Calculated properties

1. AuTaF6 (R-3): DFT-PBEsol (remark: doubtful: it relaxed to a cell whose proportions differ from the given one's by over 8%) unit cell volume (hexagonal axes, 24 atoms) 403.6 Å³
2. Ba2PPd5 (I4mm): DFT (r2SCAN) cell volume V 359.8 Å³, number of formula units Z 2
3. In3PSb2 (P3m1): OFR2 unit cell volume 188.3 Å³, number of atoms in the cell 6
4. GaInN4Sc2 (Cmmm): DFT (r2SCAN) volume of the conventional unit cell 181.3 Å³, number of formula units Z 2
5. PdRh2Ru (R-3m): DFT (r2SCAN) volume of the unit cell (hexagonal axes, Z = 3) 167.4 Å³
6. AsTe (Fm-3m): MACE-MPA-0 (machine-learned potential) unit cell volume (Z = 4) 206.8 Å³
7. Ca2CO4 (Fddd): r²SCAN+rVV10 unit cell volume (Z = 8) 636.7 Å³, volume per atom 11.37 Å³
8. AlCu2GaO4 (P-3m1): DFT (r2SCAN) unit-cell volume 83.12 Å³, number of formula units Z 1
9. FeBiO4 (I41/a): DFT-PBEsol unit-cell volume 295.7 Å³, number of atoms in the cell 24, volume per atom 12.32 Å³
10. HfNb2O8Zr (P-4m2): DFT-PBE unit-cell volume (12 atoms) 132.7 Å³
11. ScSi2 (P6/mmm): DFT-PBEsol unit-cell volume 49.46 Å³, number of formula units Z 1
12. AlPO4 (aluminum phosphate) (P3_2): DFT (r2SCAN) volume of the conventional unit cell 242.3 Å³, number of atoms in the cell 18
13. CaIn2Ni (Cmcm): DFT (r2SCAN) volume of the unit cell 341.0 Å³, number of formula units Z 4
14. As6B4GaIn3Sb2 (P1): DFT-PBEsol unit cell volume 328.0 Å³, number of formula units Z 1, volume per atom 20.50 Å³
15. NiAs-type AlP (P63/mmc): PET-OMat-S (machine-learned potential) unit cell volume 64.67 Å³, number of atoms in the cell 4, volume per atom 16.17 Å³
16. ordered Hf0.5Zr0.5Mg5 (C2/m): SCAN+rVV10 cell volume 522.1 Å³, number of atoms in the cell 24, volume per atom 21.75 Å³
17. Fe4MnTe4 (C2): DFT (r2SCAN) volume of the conventional unit cell 374.2 Å³, number of atoms in the cell 18
18. Ca3Rh4P4 (Immm): DFT (r2SCAN) volume of the conventional unit cell 381.3 Å³, number of atoms in the cell 22
19. CdInAsS (R3m): r²SCANh unit cell volume (hexagonal axes) 322.3 Å³, number of atoms in the cell 12
20. La5InAl4 (P4/mmm): DFT (r2SCAN) cell volume (10 atoms) 283.9 Å³, volume per atom 28.39 Å³
21. C2NbSn (P-3m1): DFT-PBEsol unit cell volume (8 atoms) 114.6 Å³, volume per atom 14.33 Å³
22. ordered Sr0.5Ba0.5F2 (R-3m): PBEsol+D3 volume of the unit cell (hexagonal axes) 314.2 Å³, number of atoms in the cell 18, volume per atom 17.45 Å³
23. ZrTiVO6 (P21/c): r²SCAN+U unit cell volume 377.3 Å³, number of formula units Z 4
24. CuNi2O4 (Fd-3m): DFT-PBE unit-cell volume (Z = 8) 552.6 Å³, volume per atom 9.867 Å³